First-principles data

Q: What does a fit to the RPA's screening (on r²SCAN's bands) give for wurtzite magnesium selenide [P6$_3$mc]?
A: The inverse screening length μ is 1.14 Å⁻¹.

Task: estimate the a fit to the RPA's screening (on r²SCAN's bands) result for CuGa$_7$As$_6$Te$_2$ [P-4m2].
Answer: inverse screening length μ 1.18 Å⁻¹

Q: What does a fit to the RPA's screening (on r²SCAN's bands) give for zinc beryllium selenide (ZnBe$_2$Se$_3$) [R3m]?
A: The inverse screening length μ is 1.26 Å⁻¹.